Calculated properties

compound  space group  theory  result
Cu2LuNaP2  P-3m1  DFT (r2SCAN)  resistivity times mean free path along worst axis 98.7 ×10⁻¹⁶ Ω m²
Ti2Rh3Ir3  Pmmm  DFT (r2SCAN)  resistivity times mean free path along worst axis 8.49 ×10⁻¹⁶ Ω m²
HgZr  P4/mmm  DFT (r2SCAN)  resistivity times mean free path along worst axis 23.5 ×10⁻¹⁶ Ω m²
IrRu2Y3  P4/mmm  DFT (r2SCAN)  resistivity times mean free path along worst axis 11.6 ×10⁻¹⁶ Ω m²
ZrFeSi2  Pnma  DFT (r2SCAN)  resistivity times mean free path along worst axis 166 ×10⁻¹⁶ Ω m²
NbScSb  Pnma  DFT (r2SCAN)  resistivity times mean free path along worst axis 41.2 ×10⁻¹⁶ Ω m²
SnSc2P  R-3m  DFT (r2SCAN)  resistivity times mean free path along worst axis 42.0 ×10⁻¹⁶ Ω m²
PtCa2SrBa  P4/mmm  DFT (r2SCAN)  resistivity times mean free path along worst axis 29.2 ×10⁻¹⁶ Ω m²
La2Pt12Ga7  P-6  DFT (r2SCAN)  resistivity times mean free path along worst axis 40.7 ×10⁻¹⁶ Ω m²
SnAu2Sr  P63/mmc  DFT (r2SCAN)  resistivity times mean free path along worst axis 57.0 ×10⁻¹⁶ Ω m²
Eu2BiFeO7  Imma  r²SCAN+U  resistivity times mean free path along worst axis 158 ×10⁻¹⁶ Ω m²; spin polarisation of current 100 %
ZrHfSi2  Pmc21  DFT (r2SCAN)  resistivity times mean free path along worst axis 35.5 ×10⁻¹⁶ Ω m²
CeNi  Cmcm  DFT (r2SCAN)  resistivity times mean free path along worst axis 15.8 ×10⁻¹⁶ Ω m²; spin polarisation of current -42 %
ScIr2Si4  Pnma  DFT (r2SCAN)  resistivity times mean free path along worst axis 79.4 ×10⁻¹⁶ Ω m²
Ti8WBi2  C2/m  DFT (r2SCAN)  resistivity times mean free path along worst axis 97.1 ×10⁻¹⁶ Ω m²
GaInIr  P-62m  DFT (r2SCAN)  resistivity times mean free path along worst axis 15.1 ×10⁻¹⁶ Ω m²